monoclinic NaHS (space group P2_1/m)
functional: DFT-r2SCAN
theoretical band gap: 3.96 eV

orthorhombic TiNb4 intermetallic (space group Fmmm)
functional: DFT-r2SCAN
theoretical band gap: 0.00 eV